First-principles data

Sc5Sb4S (space group No. 139) | GGA-PBEsol | unit cell volume 460.4 Å³ | number of atoms in the cell 20